r2SCAN run on Mg5In2 (space group Ibam) finished: one-dimensional r.m.s. amplitude of vibration of magnesium atoms at 298 K = 0.133 Å, one-dimensional r.m.s. amplitude of vibration of indium atoms at 298 K = 0.115 Å
r2SCAN run on CaCuGe2O6 (space group P2_1/c) finished: one-dimensional r.m.s. amplitude of vibration of calcium atoms at 298 K = 0.088 Å, one-dimensional r.m.s. amplitude of vibration of copper atoms at 298 K = 0.079 Å, one-dimensional r.m.s. amplitude of vibration of germanium atoms at 298 K = 0.068 Å, one-dimensional r.m.s. amplitude of vibration of oxygen atoms at 298 K = 0.088 Å
r2SCAN run on B8O (space group Pm) finished: one-dimensional r.m.s. amplitude of vibration of boron atoms at 298 K = 0.056 Å, one-dimensional r.m.s. amplitude of vibration of oxygen atoms at 298 K = 0.055 Å
r²SCAN+rVV10 run on BaY2Te4 (space group Pnma) finished: one-dimensional r.m.s. amplitude of vibration of barium atoms at 298 K = 0.111 Å, one-dimensional r.m.s. amplitude of vibration of yttrium atoms at 298 K = 0.103 Å, one-dimensional r.m.s. amplitude of vibration of tellurium atoms at 298 K = 0.104 Å
r2SCAN run on ZnO (space group R3m) finished: one-dimensional r.m.s. amplitude of vibration of zinc atoms at 298 K = 0.089 Å, one-dimensional r.m.s. amplitude of vibration of oxygen atoms at 298 K = 0.086 Å
r²SCAN+rVV10 run on LiBaSb (space group P63/mmc) finished: one-dimensional r.m.s. amplitude of vibration of lithium atoms at 298 K = 0.152 Å, one-dimensional r.m.s. amplitude of vibration of barium atoms at 298 K = 0.112 Å, one-dimensional r.m.s. amplitude of vibration of antimony atoms at 298 K = 0.105 Å
r²SCAN+rVV10 run on BaCuInSe3 (space group Cmcm) finished: one-dimensional r.m.s. amplitude of vibration of barium atoms at 298 K = 0.116 Å, one-dimensional r.m.s. amplitude of vibration of copper atoms at 298 K = 0.131 Å, one-dimensional r.m.s. amplitude of vibration of indium atoms at 298 K = 0.113 Å, one-dimensional r.m.s. amplitude of vibration of selenium atoms at 298 K = 0.108 Å
r2SCAN run on marcasite FeS2 finished: one-dimensional r.m.s. amplitude of vibration of iron atoms at 298 K = 0.050 Å, one-dimensional r.m.s. amplitude of vibration of sulfur atoms at 298 K = 0.056 Å